Simulation summary

Cs1 I4 Mg1 Rb1 in Cmcm by DFT-r2SCAN -> E_form -1.65 eV/atom
B2 Mo1 Ti1 in Amm2 by DFT-r2SCAN -> E_form -0.86 eV/atom
Sn6 Sr2 Zn3 in Cmcm by HSEsol -> E_form -0.35 eV/atom
gamma-NH4Br in P4/nmm by r²SCAN+rVV10 -> E_form -0.60 eV/atom; vs measured: NH4Br (solid, Pm-3m): formation enthalpy = -270.8 kJ/mol (298 K)
Pd1 Si1 Ti1 in P4/nmm by DFT-r2SCAN -> E_form -0.47 eV/atom
GaF3 in P6322 by r²SCAN+rVV10 -> E_form -2.93 eV/atom; vs measured: GaF3 (hexagonal, R-3c): formation enthalpy = -1163 kJ/mol
Ba2Cu3O5 in Cmmm by r²SCAN+U -> E_form -1.66 eV/atom
Mg7 N6 Si1 in Ibam by DFT-r2SCAN -> E_form -0.97 eV/atom
Ba2 Ca2 O1 P2 in I4/mmm by DFT-PBEsol -> E_form -1.72 eV/atom
CaCoNi2 in R-3m by DFT-r2SCAN -> E_form -0.02 eV/atom
Mg4 Se5 Sn1 in Imm2 by DFT-r2SCAN -> E_form -1.18 eV/atom
Ni1 Ti2 W1 in P4/mmm by MACE-MPA-0 (machine-learned potential) -> E_form -0.22 eV/atom